Q: What does r2SCAN+U give for orthorhombic VP2O7 [Fdd2, orthorhombic]?
A: The net magnetic moment is 0.00 μB per formula unit.

Q: What does DFT (r2SCAN) give for monoclinic CdIn2GeN4 [Pc, monoclinic]?
A: The magnetic moment per formula unit is 0.00 μB.

Q: What does hybrid DFT (HSE06) give for Ca3La(CN2)2F5 [Cm]?
A: The net magnetic moment is 0.00 μB per formula unit.

Task: estimate the rVV10 result for trigonal V2Sn3Se10 [P-3m1, trigonal] (remark: another spin order may be lower).
Answer: total magnetic moment per formula unit 2.31 Bohr magnetons

Task: estimate the DFT (r2SCAN) result for BaRu3O9 [P21/m].
Answer: total spin moment 0.00 μB per formula unit

Q: What does PBE+U give for orthorhombic Cd2CrO4 [Pbam, orthorhombic]?
A: The net moment is 0.00 μB/formula unit.

Task: estimate the r2SCAN+rVV10 result for orthorhombic RbAlSiTe4 [Ama2, orthorhombic].
Answer: net moment 0.00 μB/formula unit

Q: What does DFT (r2SCAN) give for Zr9C [R3m]?
A: The magnetic moment per formula unit is 0.00 μB.

Q: What does DFT (r2SCAN) give for tetragonal CaZr2ON2 [P4/nmm, tetragonal]?
A: The net magnetic moment is 0.00 μB/formula unit.

Q: What does DFT (r2SCAN) give for TiCuGe [P63mc]?
A: The magnetic moment is 0.00 μB/formula unit.

Task: estimate the r2SCAN+U result for Ac2FeAlO6 [P4/mmm].
Answer: net moment 0.00 μB/formula unit

Q: What does r2SCAN+rVV10 give for rhombohedral As2Te2Se [R-3m, rhombohedral]?
A: The magnetic moment is 0.00 μB per formula unit.

Task: estimate the DFT (PBE) result for Ba4Ni9In13 [P-6m2].
Answer: total magnetic moment 0.00 μB per formula unit

Task: estimate the DFT (r2SCAN) result for hexagonal Y6MnAl2 [P-62m, hexagonal].
Answer: magnetic moment 0.38 μB/formula unit

Q: What does DFT (r2SCAN) give for orthorhombic NaP5 [Pnma, orthorhombic]?
A: The magnetic moment is 0.00 μB per formula unit.

Q: What does DFT (r2SCAN) give for rhombohedral Si2BAs [R3m, rhombohedral]?
A: The total magnetic moment per formula unit is 0.00 Bohr magnetons.

Task: estimate the DFT (r2SCAN) result for tetragonal Ga3(AsO4)(PO4)2 [I-4, tetragonal].
Answer: net magnetic moment 0.00 μB per formula unit

Q: What does DFT (r2SCAN) give for tetragonal Cu2Mn2AsP [P4mm, tetragonal] (remark: not the ground state)?
A: The total spin moment is 6.26 μB/formula unit.

Q: What does r2SCAN+rVV10 give for orthorhombic phosphenic fluoride [P2_12_12_1, orthorhombic]?
A: The total magnetic moment is 0.00 μB/formula unit.

Q: What does DFT (PBEsol) give for trigonal SrMo2N2 [P-3m1, trigonal]?
A: The magnetic moment is 0.00 μB per formula unit.

Q: What does hybrid DFT (HSE06) give for triclinic TiVMn2S8 [P-1, triclinic] (remark: another spin order may be lower)?
A: The total magnetic moment per formula unit is 7.00 Bohr magnetons.

Task: estimate the r2SCANh result for tetragonal AgCu2SbTe4 [I-42m, tetragonal].
Answer: net magnetic moment 0.00 μB/formula unit

Task: estimate the r2SCAN+U+rVV10 result for ferberite (FeWO4) [P2/c].
Answer: total spin moment 0.00 μB per formula unit

Q: What does DFT (r2SCAN) give for YIn4N5 [P63mc]?
A: The net magnetic moment is 0.00 μB per formula unit.